Task: estimate the r2SCAN result for pyrite iron(II) disulfide [Pa-3].
Answer: volume of the unit cell (Z = 4) 157.7 Å³

Q: What does optB86b-vdW give for tantalum zirconium carbide (TaZrC) [P31m]?
A: The volume of the unit cell is 136.5 Å³ and the number of formula units Z is 3.

Q: What does PBEsol give for Hf2Mo2C3N [Pmmm]?
A: The volume of the unit cell (8 atoms) is 88.68 Å³ and the volume per atom is 11.08 Å³.

Task: estimate the rSCAN result for calcium strontium sulfide (CaSr3S4) [P4/mmm].
Answer: volume of the unit cell 211.9 Å³ and number of formula units Z 1